r2SCAN gives the (102) facet of HgBeSe<sub>2</sub> (I-42d, #122) a surface energy of 0.32 J/m2. PET-OMat-S (machine-learned potential) gives the (10-10) surface of InBiSe2 (R-3m) (6.1 Å film) a surface energy of 0.25 J/m2. LDA predicts that the (031) facet of Ni<sub>3</sub>B (Pnma, #62) (ISPIN = 1) has a surface energy of 2.83 J/m2. r2SCAN gives the (111) facet of FeNi<sub>3</sub>B<sub>2</sub> (Fmm2, #42) a surface energy of 2.50 J/m2. r2SCAN gives the (001) facet of CsSi(P<sub>2</sub>O<sub>7</sub>)F (P2<sub>1</sub>, #4) (top layer O, then Cs) a surface energy of 0.26 J/m2. r²SCAN+U predicts that the (110) surface of AlCrSbO6 (P42nm) (ending in 3 O over Al2Cr2Sb2O6) has a surface energy of 1.07 J/m2. MACE-MPA-0 (machine-learned potential) predicts that the (100) facet of PtPd<sub>6</sub>Au<sub>2</sub> (C2/m, #12) (4.2 Å thick film) has a surface energy of 1.40 J/m2. r2SCAN predicts that the (331) facet of Pt<sub>7</sub>Ge (Fm-3m, #225) has a surface energy of 1.58 J/m2. r2SCAN gives the (103) facet of ZrTa<sub>2</sub>C<sub>2</sub> (Immm, #71) a surface energy of 2.20 J/m2. r2SCAN predicts that the (130) facet of CaSc<sub>3</sub>O<sub>5</sub> (Cmcm, #63) has a surface energy of 1.07 J/m2. r2SCAN predicts that the (110) surface of Ti6Ga2C (Fm-3m) (ending in half a plane of Ti over Ti2Ga2C) has a surface energy of 2.20 J/m2. r2SCAN gives the (301) facet of Zr<sub>5</sub>AlSn<sub>2</sub> (I4/mcm, #140) a surface energy of 1.75 J/m2.